First-principles data

Formula & Space group & Case & Method & Result \\
\hline
Fe2 Sb2 Ta1 V1 & No. 115 & temperature: 300 & Boltzmann equation in PET-OMat (on a structure that the potential relaxed and DFT didn't) & mean lattice thermal conductivity at 300 K by the Boltzmann equation in a learned potential 12.70 W/(m K); lattice thermal conductivity in its best direction at 300 K by the Boltzmann equation in a learned potential 15.10 W/(m K); lattice thermal conductivity in its worst direction at 300 K by the Boltzmann equation in a learned potential 7.90 W/(m K); ratio of the best direction's lattice thermal conductivity to the worst's at 300 K by the Boltzmann equation in a learned potential 1.92; mean lattice thermal conductivity with one isotope of each element at 300 K by the Boltzmann equation in a learned potential 12.80 W/(m K); mean width of the phonons, as a share of their frequency, at 300 K by the Boltzmann equation in a learned potential 0.6 % \\
Ce2N2Se & P-3m1 & temperature: 300 & Boltzmann equation in PET-OMat, on a structure that the potential relaxed and DFT didn't & mean lattice thermal conductivity at 300 K by the Boltzmann equation in a learned potential 10.70 W/(m K); lattice thermal conductivity in its best direction at 300 K by the Boltzmann equation in a learned potential 12.18 W/(m K); lattice thermal conductivity in its worst direction at 300 K by the Boltzmann equation in a learned potential 7.73 W/(m K); ratio of the best direction's lattice thermal conductivity to the worst's at 300 K by the Boltzmann equation in a learned potential 1.58; mean lattice thermal conductivity with one isotope of each element at 300 K by the Boltzmann equation in a learned potential 10.99 W/(m K); mean width of the phonons, as a share of their frequency, at 300 K by the Boltzmann equation in a learned potential 1.5 % \\
Cs1 Rb1 Se3 Si1 & No. 12 & temperature: 300 & Boltzmann equation in PET-MAD, on a structure that the potential relaxed and DFT didn't & mean lattice thermal conductivity at 300 K by the Boltzmann equation in a learned potential 0.43 W/(m K); lattice thermal conductivity in its best direction at 300 K by the Boltzmann equation in a learned potential 0.54 W/(m K); lattice thermal conductivity in its worst direction at 300 K by the Boltzmann equation in a learned potential 0.31 W/(m K); ratio of the best direction's lattice thermal conductivity to the worst's at 300 K by the Boltzmann equation in a learned potential 1.78; mean lattice thermal conductivity with one isotope of each element at 300 K by the Boltzmann equation in a learned potential 0.43 W/(m K); mean width of the phonons, as a share of their frequency, at 300 K by the Boltzmann equation in a learned potential 7.2 % \\
La1 Rh1 S3 & No. 63 & temperature: 300 & Boltzmann equation in PET-MAD, on a structure that the potential relaxed and DFT didn't & mean lattice thermal conductivity at 300 K by the Boltzmann equation in a learned potential 6.55 W/(m K); lattice thermal conductivity in its best direction at 300 K by the Boltzmann equation in a learned potential 8.81 W/(m K); lattice thermal conductivity in its worst direction at 300 K by the Boltzmann equation in a learned potential 4.49 W/(m K); ratio of the best direction's lattice thermal conductivity to the worst's at 300 K by the Boltzmann equation in a learned potential 1.96; mean lattice thermal conductivity with one isotope of each element at 300 K by the Boltzmann equation in a learned potential 6.58 W/(m K); mean width of the phonons, as a share of their frequency, at 300 K by the Boltzmann equation in a learned potential 1.3 % \\
La2CoAlO6 & R-3 & temperature: 300 & Boltzmann equation in PET-MAD, on a structure that the potential relaxed and DFT didn't & mean lattice thermal conductivity at 300 K by the Boltzmann equation in a learned potential 5.15 W/(m K); lattice thermal conductivity in its best direction at 300 K by the Boltzmann equation in a learned potential 6.13 W/(m K); lattice thermal conductivity in its worst direction at 300 K by the Boltzmann equation in a learned potential 4.65 W/(m K); ratio of the best direction's lattice thermal conductivity to the worst's at 300 K by the Boltzmann equation in a learned potential 1.32; mean lattice thermal conductivity with one isotope of each element at 300 K by the Boltzmann equation in a learned potential 5.15 W/(m K); mean width of the phonons, as a share of their frequency, at 300 K by the Boltzmann equation in a learned potential 2.5 % \\
Ca2 La1 O6 Sb1 & No. 4 & temperature: 300 & Boltzmann equation in PET-MAD, on a structure that the potential relaxed and DFT didn't & mean lattice thermal conductivity at 300 K by the Boltzmann equation in a learned potential 2.40 W/(m K); mean lattice thermal conductivity with one isotope of each element at 300 K by the Boltzmann equation in a learned potential 2.40 W/(m K); mean width of the phonons, as a share of their frequency, at 300 K by the Boltzmann equation in a learned potential 3.0 %; share of the lattice thermal conductivity that is tunnelling between modes at 300 K by the Boltzmann equation in a learned potential 19 %; share of the heat-carrying phonons' scattering that is by four-phonon collisions at 300 K by the Boltzmann equation in a learned potential 9 %; free path beyond which half of the heat is carried at 300 K by the Boltzmann equation in a learned potential 26.6 nm \\
Na2InReO6 & P21/c & temperature: 300 & Boltzmann equation in PET-MAD, on a structure that the potential relaxed and DFT didn't & mean lattice thermal conductivity at 300 K by the Boltzmann equation in a learned potential 3.17 W/(m K); lattice thermal conductivity in its best direction at 300 K by the Boltzmann equation in a learned potential 3.53 W/(m K); lattice thermal conductivity in its worst direction at 300 K by the Boltzmann equation in a learned potential 2.67 W/(m K); ratio of the best direction's lattice thermal conductivity to the worst's at 300 K by the Boltzmann equation in a learned potential 1.32; mean lattice thermal conductivity with one isotope of each element at 300 K by the Boltzmann equation in a learned potential 3.17 W/(m K); mean width of the phonons, as a share of their frequency, at 300 K by the Boltzmann equation in a learned potential 3.0 % \\
Cd1 Se5 Sr4 & No. 79 & temperature: 300 & Boltzmann equation in PET-MAD, on a structure that the potential relaxed and DFT didn't & mean lattice thermal conductivity at 300 K by the Boltzmann equation in a learned potential 1.73 W/(m K); lattice thermal conductivity in its best direction at 300 K by the Boltzmann equation in a learned potential 1.77 W/(m K); lattice thermal conductivity in its worst direction at 300 K by the Boltzmann equation in a learned potential 1.65 W/(m K); ratio of the best direction's lattice thermal conductivity to the worst's at 300 K by the Boltzmann equation in a learned potential 1.08; mean lattice thermal conductivity with one isotope of each element at 300 K by the Boltzmann equation in a learned potential 1.75 W/(m K); mean width of the phonons, as a share of their frequency, at 300 K by the Boltzmann equation in a learned potential 4.2 % \\
F2 In1 Na3 O2 & No. 166 & temperature: 300 & Boltzmann equation in PET-MAD (on a structure that the potential relaxed and DFT didn't) & mean lattice thermal conductivity at 300 K by the Boltzmann equation in a learned potential 7.70 W/(m K); lattice thermal conductivity in its best direction at 300 K by the Boltzmann equation in a learned potential 10.60 W/(m K); lattice thermal conductivity in its worst direction at 300 K by the Boltzmann equation in a learned potential 1.80 W/(m K); ratio of the best direction's lattice thermal conductivity to the worst's at 300 K by the Boltzmann equation in a learned potential 5.96; mean lattice thermal conductivity with one isotope of each element at 300 K by the Boltzmann equation in a learned potential 7.70 W/(m K); mean width of the phonons, as a share of their frequency, at 300 K by the Boltzmann equation in a learned potential 2.4 % \\
Si1 Te3 Y1 & No. 148 & temperature: 300 & Boltzmann equation in PET-MAD, on a structure that the potential relaxed and DFT didn't & mean lattice thermal conductivity at 300 K by the Boltzmann equation in a learned potential 3.65 W/(m K); lattice thermal conductivity in its best direction at 300 K by the Boltzmann equation in a learned potential 5.15 W/(m K); lattice thermal conductivity in its worst direction at 300 K by the Boltzmann equation in a learned potential 0.65 W/(m K); ratio of the best direction's lattice thermal conductivity to the worst's at 300 K by the Boltzmann equation in a learned potential 7.96; mean lattice thermal conductivity with one isotope of each element at 300 K by the Boltzmann equation in a learned potential 3.77 W/(m K); mean width of the phonons, as a share of their frequency, at 300 K by the Boltzmann equation in a learned potential 0.8 % \\
Ba1 O6 Sr2 Te1 & No. 14 & temperature: 300 & Boltzmann equation in PET-MAD, on a structure that the potential relaxed and DFT didn't & mean lattice thermal conductivity at 300 K by the Boltzmann equation in a learned potential 1.15 W/(m K); lattice thermal conductivity in its best direction at 300 K by the Boltzmann equation in a learned potential 1.19 W/(m K); lattice thermal conductivity in its worst direction at 300 K by the Boltzmann equation in a learned potential 1.10 W/(m K); ratio of the best direction's lattice thermal conductivity to the worst's at 300 K by the Boltzmann equation in a learned potential 1.08; mean lattice thermal conductivity with one isotope of each element at 300 K by the Boltzmann equation in a learned potential 1.16 W/(m K); mean width of the phonons, as a share of their frequency, at 300 K by the Boltzmann equation in a learned potential 3.3 % \\
Ba1 F6 Sn1 & No. 148 & temperature: 300 & Boltzmann equation in PET-MAD, on a structure that the potential relaxed and DFT didn't & mean lattice thermal conductivity at 300 K by the Boltzmann equation in a learned potential 1.87 W/(m K); lattice thermal conductivity in its best direction at 300 K by the Boltzmann equation in a learned potential 2.36 W/(m K); lattice thermal conductivity in its worst direction at 300 K by the Boltzmann equation in a learned potential 1.63 W/(m K); ratio of the best direction's lattice thermal conductivity to the worst's at 300 K by the Boltzmann equation in a learned potential 1.45; mean lattice thermal conductivity with one isotope of each element at 300 K by the Boltzmann equation in a learned potential 1.88 W/(m K); mean width of the phonons, as a share of their frequency, at 300 K by the Boltzmann equation in a learned potential 3.7 % \\
Hf2ZrGeO8 & I-42m & temperature: 300 & Boltzmann equation in PET-MAD (on a structure that the potential relaxed and DFT didn't) & mean lattice thermal conductivity at 300 K by the Boltzmann equation in a learned potential 3.10 W/(m K); lattice thermal conductivity in its best direction at 300 K by the Boltzmann equation in a learned potential 3.60 W/(m K); lattice thermal conductivity in its worst direction at 300 K by the Boltzmann equation in a learned potential 2.10 W/(m K); ratio of the best direction's lattice thermal conductivity to the worst's at 300 K by the Boltzmann equation in a learned potential 1.70; mean lattice thermal conductivity with one isotope of each element at 300 K by the Boltzmann equation in a learned potential 3.10 W/(m K); mean width of the phonons, as a share of their frequency, at 300 K by the Boltzmann equation in a learned potential 3.1 % \\
TlYB2O6 & R-3 & temperature: 300 & Boltzmann equation in PET-MAD (on a structure that the potential relaxed and DFT didn't) & mean lattice thermal conductivity at 300 K by the Boltzmann equation in a learned potential 6.00 W/(m K); lattice thermal conductivity in its best direction at 300 K by the Boltzmann equation in a learned potential 6.00 W/(m K); lattice thermal conductivity in its worst direction at 300 K by the Boltzmann equation in a learned potential 5.90 W/(m K); ratio of the best direction's lattice thermal conductivity to the worst's at 300 K by the Boltzmann equation in a learned potential 1.01; mean lattice thermal conductivity with one isotope of each element at 300 K by the Boltzmann equation in a learned potential 6.00 W/(m K); mean width of the phonons, as a share of their frequency, at 300 K by the Boltzmann equation in a learned potential 1.7 % \\
CaHg2TeO6 & P21/c & temperature: 300 & Boltzmann equation in PET-MAD, on a structure that the potential relaxed and DFT didn't & mean lattice thermal conductivity at 300 K by the Boltzmann equation in a learned potential 1.67 W/(m K); lattice thermal conductivity in its best direction at 300 K by the Boltzmann equation in a learned potential 1.88 W/(m K); lattice thermal conductivity in its worst direction at 300 K by the Boltzmann equation in a learned potential 1.41 W/(m K); ratio of the best direction's lattice thermal conductivity to the worst's at 300 K by the Boltzmann equation in a learned potential 1.33; mean lattice thermal conductivity with one isotope of each element at 300 K by the Boltzmann equation in a learned potential 1.68 W/(m K); mean width of the phonons, as a share of their frequency, at 300 K by the Boltzmann equation in a learned potential 4.1 % \\
PtGeSe & P213 & temperature: 300 & Boltzmann equation in PET-MAD, on a structure that the potential relaxed and DFT didn't & mean lattice thermal conductivity at 300 K by the Boltzmann equation in a learned potential 17.66 W/(m K); lattice thermal conductivity in its best direction at 300 K by the Boltzmann equation in a learned potential 17.66 W/(m K); lattice thermal conductivity in its worst direction at 300 K by the Boltzmann equation in a learned potential 17.66 W/(m K); ratio of the best direction's lattice thermal conductivity to the worst's at 300 K by the Boltzmann equation in a learned potential 1.00; mean lattice thermal conductivity with one isotope of each element at 300 K by the Boltzmann equation in a learned potential 18.19 W/(m K); mean width of the phonons, as a share of their frequency, at 300 K by the Boltzmann equation in a learned potential 0.3 % \\
As1 Bi1 Cs2 Sr2 & No. 99 & temperature: 300 & Boltzmann equation in PET-MAD, on a structure that the potential relaxed and DFT didn't & mean lattice thermal conductivity at 300 K by the Boltzmann equation in a learned potential 0.85 W/(m K); lattice thermal conductivity in its best direction at 300 K by the Boltzmann equation in a learned potential 1.04 W/(m K); lattice thermal conductivity in its worst direction at 300 K by the Boltzmann equation in a learned potential 0.48 W/(m K); ratio of the best direction's lattice thermal conductivity to the worst's at 300 K by the Boltzmann equation in a learned potential 2.16; mean lattice thermal conductivity with one isotope of each element at 300 K by the Boltzmann equation in a learned potential 0.85 W/(m K); mean width of the phonons, as a share of their frequency, at 300 K by the Boltzmann equation in a learned potential 2.7 % \\
AgIn2S3I & Imm2 & temperature: 300 & Boltzmann equation in PET-MAD, on a structure that the potential relaxed and DFT didn't & mean lattice thermal conductivity at 300 K by the Boltzmann equation in a learned potential 0.87 W/(m K); mean lattice thermal conductivity with one isotope of each element at 300 K by the Boltzmann equation in a learned potential 0.88 W/(m K); mean width of the phonons, as a share of their frequency, at 300 K by the Boltzmann equation in a learned potential 5.3 %; share of the lattice thermal conductivity that is tunnelling between modes at 300 K by the Boltzmann equation in a learned potential 22 %; share of the heat-carrying phonons' scattering that is by four-phonon collisions at 300 K by the Boltzmann equation in a learned potential 12 %; free path beyond which half of the heat is carried at 300 K by the Boltzmann equation in a learned potential 28.5 nm \\
Br4 Hg1 La2 S2 & No. 12 & temperature: 300 & Boltzmann equation in PET-MAD, on a structure that the potential relaxed and DFT didn't & mean lattice thermal conductivity at 300 K by the Boltzmann equation in a learned potential 1.65 W/(m K); lattice thermal conductivity in its best direction at 300 K by the Boltzmann equation in a learned potential 2.25 W/(m K); lattice thermal conductivity in its worst direction at 300 K by the Boltzmann equation in a learned potential 1.23 W/(m K); ratio of the best direction's lattice thermal conductivity to the worst's at 300 K by the Boltzmann equation in a learned potential 1.83; mean lattice thermal conductivity with one isotope of each element at 300 K by the Boltzmann equation in a learned potential 1.66 W/(m K); mean width of the phonons, as a share of their frequency, at 300 K by the Boltzmann equation in a learned potential 2.5 % \\
Br6 Ca2 Cd1 & No. 149 & temperature: 300 & Boltzmann equation in PET-MAD, on a structure that the potential relaxed and DFT didn't & mean lattice thermal conductivity at 300 K by the Boltzmann equation in a learned potential 0.89 W/(m K); lattice thermal conductivity in its best direction at 300 K by the Boltzmann equation in a learned potential 0.94 W/(m K); lattice thermal conductivity in its worst direction at 300 K by the Boltzmann equation in a learned potential 0.87 W/(m K); ratio of the best direction's lattice thermal conductivity to the worst's at 300 K by the Boltzmann equation in a learned potential 1.08; mean lattice thermal conductivity with one isotope of each element at 300 K by the Boltzmann equation in a learned potential 0.89 W/(m K); mean width of the phonons, as a share of their frequency, at 300 K by the Boltzmann equation in a learned potential 4.6 % \\
Li2CrO4 & I-42d & temperature: 300 & Boltzmann equation in PET-OMat, on a structure that the potential relaxed and DFT didn't & mean lattice thermal conductivity at 300 K by the Boltzmann equation in a learned potential 4.87 W/(m K); lattice thermal conductivity in its best direction at 300 K by the Boltzmann equation in a learned potential 4.91 W/(m K); lattice thermal conductivity in its worst direction at 300 K by the Boltzmann equation in a learned potential 4.79 W/(m K); ratio of the best direction's lattice thermal conductivity to the worst's at 300 K by the Boltzmann equation in a learned potential 1.03; mean lattice thermal conductivity with one isotope of each element at 300 K by the Boltzmann equation in a learned potential 4.91 W/(m K); mean width of the phonons, as a share of their frequency, at 300 K by the Boltzmann equation in a learned potential 2.2 % \\
Cs2 Cu2 Te4 Ti1 & No. 21 & temperature: 300 & Boltzmann equation in PET-MAD, on a structure that the potential relaxed and DFT didn't & mean lattice thermal conductivity at 300 K by the Boltzmann equation in a learned potential 0.94 W/(m K); lattice thermal conductivity in its best direction at 300 K by the Boltzmann equation in a learned potential 1.13 W/(m K); lattice thermal conductivity in its worst direction at 300 K by the Boltzmann equation in a learned potential 0.67 W/(m K); ratio of the best direction's lattice thermal conductivity to the worst's at 300 K by the Boltzmann equation in a learned potential 1.70; mean lattice thermal conductivity with one isotope of each element at 300 K by the Boltzmann equation in a learned potential 0.95 W/(m K); mean width of the phonons, as a share of their frequency, at 300 K by the Boltzmann equation in a learned potential 2.2 % \\
K1 O4 Re1 & No. 88 & temperature: 300 & Boltzmann equation in PET-MAD, on a structure that the potential relaxed and DFT didn't & mean lattice thermal conductivity at 300 K by the Boltzmann equation in a learned potential 0.97 W/(m K); lattice thermal conductivity in its best direction at 300 K by the Boltzmann equation in a learned potential 0.99 W/(m K); lattice thermal conductivity in its worst direction at 300 K by the Boltzmann equation in a learned potential 0.93 W/(m K); ratio of the best direction's lattice thermal conductivity to the worst's at 300 K by the Boltzmann equation in a learned potential 1.06; mean lattice thermal conductivity with one isotope of each element at 300 K by the Boltzmann equation in a learned potential 0.97 W/(m K); mean width of the phonons, as a share of their frequency, at 300 K by the Boltzmann equation in a learned potential 6.3 % \\
Cs3 Ge4 Na1 & No. 63 & temperature: 300 & Boltzmann equation in PET-MAD, on a structure that the potential relaxed and DFT didn't & mean lattice thermal conductivity at 300 K by the Boltzmann equation in a learned potential 0.41 W/(m K); lattice thermal conductivity in its best direction at 300 K by the Boltzmann equation in a learned potential 0.46 W/(m K); lattice thermal conductivity in its worst direction at 300 K by the Boltzmann equation in a learned potential 0.38 W/(m K); ratio of the best direction's lattice thermal conductivity to the worst's at 300 K by the Boltzmann equation in a learned potential 1.20; mean lattice thermal conductivity with one isotope of each element at 300 K by the Boltzmann equation in a learned potential 0.41 W/(m K); mean width of the phonons, as a share of their frequency, at 300 K by the Boltzmann equation in a learned potential 4.6 % \\